First-principles data

crystal, symmetry, theory, J_s [T]
NaBaVF6, "P312, trigonal", r²SCAN+U, 0.16